Simulation summary

Crystal, Symmetry, Theory, Result
hexagonal BaMnS₃, P6₃/mmc, DFT-r2SCAN, volume of the unit cell 223.4 Å³; number of formula units Z 2
B4PAsSb2, I-42m, DFT-PBEsol, volume of the unit cell 241.4 Å³; number of atoms in the cell 16
monoclinic Ag₂Au₅In₃, C2/c, DFT-r2SCAN, volume of the unit cell (40 atoms) 782.0 Å³
orthorhombic K₂MnO₅V, Ima2, r2SCAN+U, conventional cell volume (36 atoms) 533.9 Å³; volume per atom 14.83 Å³